formula & symmetry & method & result \\
\hline
Cd$_{4}$Ga$_{6}$O$_{12}$S & I$\bar{4}$3m, no. 217 & SevenNet-l3i5+D3(BJ) (machine-learned potential) & unit-cell volume (46 atoms) 753.6 Å³ \\
SrSnS$_{3}$ & R3m, no. 160 & rev-vdW-DF2 & unit cell volume (hexagonal axes, Z = 3) 361.8 Å³ \\
VRh & Pm$\bar{3}$m, no. 221 & PET-OMat-S (machine-learned potential) & cell volume V 28.10 Å³; number of formula units Z 1 \\
Cu$_{2}$FeZr$_{3}$S$_{8}$ & R$\bar{3}$m, no. 166 & r²SCAN & conventional cell volume (hexagonal axes) 829.5 Å³; number of atoms in the cell 42; volume per atom 19.75 Å³ \\
Mg$_{2}$ScSn$_{3}$ & Cmmm, no. 65 & GGA-PBEsol & unit-cell volume (12 atoms) 269.9 Å³ \\
trigonal Te & P3121 & HSE06+D3 & volume of the conventional unit cell (3 atoms) 94.89 Å³ \\
GeSi$_{2}$O$_{6}$ & C2, no. 5 & GGA-PBE & unit-cell volume (Z = 2) 245.8 Å³ \\
K$_{2}$TiCl$_{6}$ & P$\bar{3}$m1, no. 164 & r2SCAN+SOC & unit cell volume 235.4 Å³; number of formula units Z 1 \\
Mg$_{4}$Ag$_{3}$Au & Im$\bar{3}$m, no. 229 & PBE+D4 & unit cell volume (16 atoms) 288.0 Å³; volume per atom 18.00 Å³ \\
TaW$_{2}$Mo & Immm, no. 71 & HSE & unit cell volume 129.2 Å³; number of formula units Z 2 \\
CaYSe$_{2}$ & R$\bar{3}$m, no. 166 & SevenNet-l3i5 (machine-learned potential) & unit cell volume (hexagonal axes, 12 atoms) 301.0 Å³ \\
1T-TaS$_{2}$ & - & LDA & volume of the unit cell (Z = 1) 53.71 Å³ \\
Pt3Al2 & C2/m & GGA-PBE & cell volume (20 atoms) 297.0 Å³; volume per atom 14.85 Å³ \\
TcCo$_{2}$Zn & I4/mmm, no. 139 & GGA-PBEsol & unit cell volume (8 atoms) 92.96 Å³ \\
C7H3F2Sb & P21/m & PET-MAD-S 1.6+D3(BJ) (machine-learned potential) & volume of the conventional unit cell (26 atoms) 335.2 Å³ \\
Ta$_{2}$F & C2/m, no. 12 & PET-MAD-S 1.6 (machine-learned potential) & unit cell volume 96.04 Å³; number of formula units Z 2; volume per atom 16.01 Å³ \\
PbGe$_{3}$Si & Imm2, no. 44 & HSE & unit-cell volume (20 atoms) 507.9 Å³ \\
Co$_{4}$MnFe$_{3}$ & Im$\bar{3}$m, no. 229 & PET-OMat-S (machine-learned potential) & cell volume V (Z = 2) 185.8 Å³ \\
PdNbO4 & P21/c & r²SCAN & conventional cell volume 282.5 Å³; number of atoms in the cell 24 \\
LaO & Fddd, no. 70 & r²SCAN & unit cell volume (Z = 16) 811.7 Å³ \\
MnNiP$_{2}$ & P$\bar{3}$m1, no. 164 & PET-OMat-S (machine-learned potential) & unit-cell volume 50.28 Å³; number of atoms in the cell 4; volume per atom 12.57 Å³ \\
1T-TiSe$_{2}$ & - & PBE+D3(BJ) & unit cell volume 61.36 Å³; number of formula units Z 1 \\
MnCo$_{3}$NiAl$_{3}$ & R$\bar{3}$m, no. 166 & GGA-PBE & conventional cell volume (hexagonal axes) 282.0 Å³; number of atoms in the cell 24 \\
Sb$_{2}$O$_{3}$ & P$\bar{4}$2$_{1}$c, no. 114 & r²SCAN & cell volume 358.0 Å³; number of formula units Z 4; volume per atom 17.90 Å³ \\
InSbS$_{4}$ & P2/m, no. 10 & r2SCAN+rVV10 & cell volume (Z = 1) 138.2 Å³ \\
SrCoMnN$_{2}$ & C2, no. 5 & r²SCAN & cell volume V 276.0 Å³; number of atoms in the cell 20; volume per atom 13.80 Å³ \\
YRhH6 & R-3m & r²SCAN & unit-cell volume (hexagonal axes) 196.8 Å³; number of atoms in the cell 24 \\
BaEu$_{4}$La & P4/mmm, no. 123 & HSE & unit-cell volume 310.0 Å³; number of atoms in the cell 6 \\
Hf$_{2}$Ni$_{2}$Sn & P4$_{2}$/mnm, no. 136 & GGA-PBEsol & conventional cell volume 326.6 Å³; number of atoms in the cell 20; volume per atom 16.33 Å³ \\
NbIr$_{2}$ & I4/mmm, no. 139 & GGA-PBEsol & conventional cell volume (Z = 2) 93.09 Å³ \\
GaSbSe & Cm & rev-vdW-DF2 & unit cell volume 354.8 Å³; number of atoms in the cell 12 \\
CsCN & R3m, no. 160 & GGA-PBE & unit cell volume (hexagonal axes, 9 atoms) 241.8 Å³ \\